Calculated properties

| formula | space group | method | result |
|---|---|---|---|
| La5AuTe4 | I4/m, #87 | r2SCAN+rVV10 | La 5d PDOS per atom integrated over occupied states 2.2; occupied La 5d band centre relative to E_F -2.57 eV; La 4f PDOS per atom integrated over occupied states 0.2; occupied La 4f band centre relative to E_F -2.37 eV; Au 5d PDOS per atom integrated over occupied states 9.5; occupied Au 5d band centre relative to E_F -4.88 eV |
| ZnGa3Al12 | P4/mmm, #123 | DFT (r2SCAN) | Zn 3d PDOS per atom integrated over occupied states 9.9; occupied Zn 3d band centre relative to E_F -7.97 eV; Ga 4s PDOS per atom integrated over occupied states 1.1; occupied Ga 4s band centre relative to E_F -5.99 eV; Ga 4p PDOS per atom integrated over occupied states 2.2; occupied Ga 4p band centre relative to E_F -4.43 eV |
| Sr2RuCuN | P4/mmm, #123 | DFT (r2SCAN) | Ru 4d PDOS per atom integrated over occupied states 7.3; occupied Ru 4d band centre relative to E_F -1.84 eV; Cu 3d PDOS per atom integrated over occupied states 9.9; occupied Cu 3d band centre relative to E_F -2.43 eV; N 2p PDOS per atom integrated over occupied states 4.2; occupied N 2p band centre relative to E_F -4.26 eV |
| Ba8PN3I4 | R-3m, #166 | r2SCAN+rVV10 | Ba 5p PDOS per atom integrated over occupied states 6.0; occupied Ba 5p band center relative to the valence band maximum -12.81 eV; P 3p PDOS per atom integrated over occupied states 4.8; occupied P 3p band center relative to the valence band maximum -0.80 eV; N 2p PDOS per atom integrated over occupied states 4.8; occupied N 2p band center relative to the valence band maximum -0.42 eV |
| CdInIO6 | P-31c, #163 | DFT (r2SCAN) | Cd 4d PDOS per atom integrated over occupied states 9.9; occupied Cd 4d band center relative to the valence band maximum -6.01 eV; In 5s PDOS per atom integrated over occupied states 0.5; occupied In 5s band center relative to the valence band maximum -5.05 eV; In 5p PDOS per atom integrated over occupied states 0.7; occupied In 5p band center relative to the valence band maximum -3.52 eV |
| BiCuOS | C2221 | DFT (r2SCAN) | Bi 6s PDOS per atom integrated over occupied states 1.8; occupied Bi 6s band center relative to the valence band maximum -9.85 eV; Bi 6p PDOS per atom integrated over occupied states 1.5; occupied Bi 6p band center relative to the valence band maximum -4.72 eV; Cu 3d PDOS per atom integrated over occupied states 9.7; occupied Cu 3d band center relative to the valence band maximum -2.06 eV |
| Rb2Cd2TeO6 | C2/m, #12 | DFT (r2SCAN) | Te 5p PDOS per atom integrated over occupied states 1.3; occupied Te 5p band center relative to the valence band maximum -4.69 eV; O 2p PDOS per atom integrated over occupied states 5.2; occupied O 2p band center relative to the valence band maximum -2.11 eV |
| Ba4Mg3Ga | P4/mmm | DFT (r2SCAN) | Ba 5p PDOS per atom integrated over occupied states 6.0; occupied Ba 5p band centre relative to E_F -14.15 eV; Ga 4s PDOS per atom integrated over occupied states 1.8; occupied Ga 4s band centre relative to E_F -5.52 eV; Ga 4p PDOS per atom integrated over occupied states 2.8; occupied Ga 4p band centre relative to E_F -0.88 eV |
| LiPbPO4 | Pna21, #33 | DFT (r2SCAN) | O 2p PDOS per atom integrated over occupied states 5.1; occupied O 2p band center relative to the valence band maximum -2.71 eV |
| ThZnPN | R-3m, #166 | DFT (r2SCAN) | P 3p PDOS per atom integrated over occupied states 4.4; occupied P 3p band center relative to the valence band maximum -2.60 eV; N 2p PDOS per atom integrated over occupied states 3.8; occupied N 2p band center relative to the valence band maximum -2.35 eV |
| ErSi2 | Cmcm | DFT (r2SCAN) | Er 5d PDOS per atom integrated over occupied states 2.3; occupied Er 5d band centre relative to E_F -2.42 eV; Si 3p PDOS per atom integrated over occupied states 2.8; occupied Si 3p band centre relative to E_F -2.80 eV |
| C14H10Au2CuN6 | P21/c, #14 | r2SCAN+rVV10 | Cu 3d PDOS per atom integrated over occupied states 9.3; occupied Cu 3d band center relative to the valence band maximum -1.90 eV; Au 5d PDOS per atom integrated over occupied states 9.5; occupied Au 5d band center relative to the valence band maximum -2.46 eV; C 2p PDOS per atom integrated over occupied states 2.8; occupied C 2p band center relative to the valence band maximum -4.59 eV |
| Rb2NpO2F4 | C2/m | r2SCAN+U | O 2p PDOS per atom integrated over occupied states 4.4; occupied O 2p band center relative to the valence band maximum -2.34 eV; F 2p PDOS per atom integrated over occupied states 5.6; occupied F 2p band center relative to the valence band maximum -2.72 eV |
| Mg2Al3Ge | R-3m, #166 | DFT (r2SCAN) | Al 3p PDOS per atom integrated over occupied states 2.5; occupied Al 3p band centre relative to E_F -4.11 eV; Ge 4s PDOS per atom integrated over occupied states 1.4; occupied Ge 4s band centre relative to E_F -8.39 eV; Ge 4p PDOS per atom integrated over occupied states 3.2; occupied Ge 4p band centre relative to E_F -3.97 eV |
| BaCaPd | P21/m, #11 | DFT (r2SCAN) | Ba 5p PDOS per atom integrated over occupied states 6.0; occupied Ba 5p band centre relative to E_F -14.31 eV; Pd 4d PDOS per atom integrated over occupied states 9.7; occupied Pd 4d band centre relative to E_F -2.79 eV |
| YIr2GaB | Cmcm, #63 | DFT (r2SCAN) | Ga 4p PDOS per atom integrated over occupied states 2.4; occupied Ga 4p band centre relative to E_F -3.53 eV; B 2p PDOS per atom integrated over occupied states 2.3; occupied B 2p band centre relative to E_F -3.83 eV |
| Ba2Ca2Sb2O | I4/mmm, #139 | r2SCAN+rVV10 | Ba 5p PDOS per atom integrated over occupied states 6.0; occupied Ba 5p band center relative to the valence band maximum -13.29 eV; Sb 5s PDOS per atom integrated over occupied states 1.8; occupied Sb 5s band center relative to the valence band maximum -8.09 eV; Sb 5p PDOS per atom integrated over occupied states 4.9; occupied Sb 5p band center relative to the valence band maximum -1.22 eV |
| Pd6Au3Sb | P21/m, #11 | DFT (r2SCAN) | Pd 4d PDOS per atom integrated over occupied states 9.4; occupied Pd 4d band centre relative to E_F -2.52 eV; Au 5d PDOS per atom integrated over occupied states 9.7; occupied Au 5d band centre relative to E_F -3.93 eV; Sb 5s PDOS per atom integrated over occupied states 1.6; occupied Sb 5s band centre relative to E_F -10.23 eV |
| Sc2AgAu4Al | R-3m, #166 | DFT (r2SCAN) | Sc 3d PDOS per atom integrated over occupied states 1.9; occupied Sc 3d band centre relative to E_F -2.70 eV; Ag 4d PDOS per atom integrated over occupied states 9.8; occupied Ag 4d band centre relative to E_F -4.79 eV; Au 5d PDOS per atom integrated over occupied states 9.6; occupied Au 5d band centre relative to E_F -5.16 eV |
| Cs2K4Cu2O5 | C2 | r2SCAN+U | O 2p PDOS per atom integrated over occupied states 5.3; occupied O 2p band center relative to the valence band maximum -1.62 eV |
| La2Ni5Cu5 | Pmmm | DFT (r2SCAN) | La 5d PDOS per atom integrated over occupied states 2.5; occupied La 5d band centre relative to E_F -3.02 eV; La 4f PDOS per atom integrated over occupied states 0.2; occupied La 4f band centre relative to E_F -2.11 eV; Ni 3d PDOS per atom integrated over occupied states 8.9; occupied Ni 3d band centre relative to E_F -1.59 eV |
| Nb3O5 | Cc, #9 | DFT (r2SCAN) | Nb 4d PDOS per atom integrated over occupied states 3.1; occupied Nb 4d band center relative to the valence band maximum -3.99 eV; O 2p PDOS per atom integrated over occupied states 4.9; occupied O 2p band center relative to the valence band maximum -5.56 eV |
| Mg3Zr3N | Fd-3m, #227 | DFT (r2SCAN) | Zr 4d PDOS per atom integrated over occupied states 3.1; occupied Zr 4d band centre relative to E_F -1.59 eV; N 2p PDOS per atom integrated over occupied states 4.1; occupied N 2p band centre relative to E_F -4.32 eV |
| YAgOS | R-3m | DFT (r2SCAN) | S 3p PDOS per atom integrated over occupied states 4.9; occupied S 3p band center relative to the valence band maximum -2.64 eV |